Calculated properties

| formula | symmetry | functional | nanoparticle formation energy (size 5 nm) [eV atom⁻¹] |
|---|---|---|---|
| Y3Sb5O12 | I-43m | r²SCAN | -2.306 |